DFT results

Calculations on CH$_{3}$NH$_{3}$AsO$_{2}$·H$_{2}$O [P2$_{1}$] with r2SCAN+rVV10 yield a mean electron effective mass of 2.20 electron masses.
With LDA, we obtain for indium niobate [P2/c] a mean electron effective mass of 1.09 electron masses.
With r2SCAN+rVV10, we obtain for Rb$_{3}$KNa$_{2}$Br$_{6}$ [C2/m] a mean electron effective mass of 0.37 electron masses.
With r2SCAN+D3(BJ), we obtain for bismuth telluride [P$\bar{3}$m1] (+2% equibiaxial strain in (0001)) a mean electron effective mass of 0.13 electron masses. Measurements on unstrained Bi2Te3 (tetradymite, R-3m) find an electron mass of 0.58 m_e (density-of-states).
Calculations on TlCuVCl$_{5}$ [C2/c] with r2SCAN+U+rVV10 yield a mean electron effective mass of 3.50 electron masses.
Calculations on RbBeGaBr4 [P21/m] with r2SCAN+rVV10 yield a mean electron effective mass of 0.71 electron masses.
Calculations on CaMn$_{2}$F$_{6}$ [P4$_{2}$/mnm] with r2SCAN+U yield a mean electron effective mass of 0.57 electron masses.
With r2SCAN+rVV10, we obtain for PtSeBr$_{2}$ [P$\bar{1}$] a mean electron effective mass of 0.64 electron masses.
With r2SCAN+rVV10, we obtain for Cs$_{2}$Rb$_{2}$CdAs$_{2}$ [R$\bar{3}$m] a mean electron effective mass of 0.29 electron masses.
With r2SCAN+rVV10, we obtain for C32H22CuN8O4S4 [P1] a mean electron effective mass of 4.50 electron masses.
With WC, we obtain for cristobalite-like germanium diselenide [I$\bar{4}$2d] a mean electron effective mass of 0.51 electron masses.
With r2SCAN+rVV10, we obtain for Na$_{2}$LiSnBr$_{6}$ [R3] a mean electron effective mass of 5.90 electron masses.
With TM, we obtain for AgGeSeF [P4/nmm] (remark: doubtful: the cell isn't fully relaxed) a mean electron effective mass of 0.32 electron masses.
Calculations on Zn$_{3}$MoO$_{6}$ [R3] with AM05 yield a mean electron effective mass of 0.77 electron masses.
Calculations on C$_{8}$H$_{4}$Cl$_{2}$N$_{2}$ [C2/c] (under 4 GPa) with LDA yield a mean electron effective mass of 2.61 electron masses.
Calculations on Ca$_{6}$Se$_{5}$S [C2/m] with r2SCAN+rVV10 yield a mean electron effective mass of 0.40 electron masses.
With r2SCAN, we obtain for Hf$_{2}$Nb$_{3}$V$_{3}$S$_{12}$ [P1] a mean electron effective mass of 0.98 electron masses.
With r2SCAN+rVV10, we obtain for Cs$_{4}$Rb$_{3}$NaH$_{8}$ [R$\bar{3}$m] a mean electron effective mass of 0.49 electron masses.
With r2SCAN+U, we obtain for KBaMoF6 [P-31c] a mean electron effective mass of 0.65 electron masses.
With MS-PBEl, we obtain for AgRa$_{2}$ReO$_{6}$ [Fm$\bar{3}$m] a mean electron effective mass of 2.99 electron masses.
Calculations on Tl2PbCr2O8 [R-3m] with r2SCAN yield a mean electron effective mass of 1.80 electron masses.
With optB88-vdW, we obtain for Ag2MgSiO4 [I-4] (at 2 GPa) a mean electron effective mass of 0.38 electron masses.
Calculations on silicon ditelluride [P2$_{1}$/c] with r2SCAN+rVV10 yield a mean electron effective mass of 0.69 electron masses.
Calculations on beta-zinc borate phosphate with r2SCAN yield a mean electron effective mass of 0.46 electron masses.